DFT results

[r2SCAN+rVV10] Tl2PrPmS4 [P2/m, #10]: a-axis electron effective mass = 0.61 m_0, electron mass parallel to the b-axis = 0.73 m_0, me* (⊥ ab) = 5.2 m_0
[r2SCAN+rVV10] C16H12Cl2HgN4O2 [P-1, #2]: electron mass 26° off the a-axis = 1.7 m_0, me* (7° from [110]) = 2.6 m_0
[r2SCAN+rVV10] Tl4La3PuS8 [R-3m, #166]: in-plane (ab) electron effective mass = 8.9 m_0
[DFT-r2SCAN] K3YSc2S6 [C2/m, #12]: electron mass parallel to the b-axis = 0.64 m_0, electron mass 4° off the a-axis = 0.67 m_0, electron m* at 4° relative to the a–b plane normal = 1.1 m_0
[r2SCAN+rVV10] Cd3Tl2Sb3 [C2/m, #12]: electron mass parallel to the b-axis = 0.076 m_0, me* (⊥ ab) = 0.10 m_0, a-axis electron effective mass = 0.17 m_0
[r2SCAN+U] MgTaMoO6 [P42nm, #102]: in-plane (ab) electron effective mass = 3.0 m_0, effective electron mass in the c direction = 1.6 m_0
[r2SCAN+U+rVV10] FeF6 [C2/c, #15]: a-axis electron effective mass = 3.3 m_0, me* (⊥ ab) = 15 m_0, electron mass parallel to the b-axis = 24 m_0
[r2SCAN+rVV10] Li5CeTe4 [Immm, #71]: a-axis electron effective mass = 6.1 m_0